Simulation summary

Task: estimate the r2SCAN+U result for W₂Fe₃Ba₅O₁₅ (C2/m).
Answer: V/N 13.4 A^3/atom

Task: estimate the r2SCAN result for the ZnNaGe (1 0 2̄) surface (P2₁/c).
Answer: surface energy per unit area 0.58 J/m^2

Task: estimate the r2SCAN result for La2Au2Zn (P4/mbm).
Answer: real part of the dielectric constant at a wavelength of 633 nm -6.8 and imaginary part of the relative permittivity at 633 nm 10

Task: estimate the r2SCAN result for Pt₂MgY (P4/mmm).
Answer: Vzz(Mg) 0.50 ×10²¹ V/m², Mg quadrupolar asymmetry parameter ηQ 0.00, size of the Mg NMR quadrupolar coupling CQ 2.42 MHz and highest-frequency Mg NQR line 0.726 MHz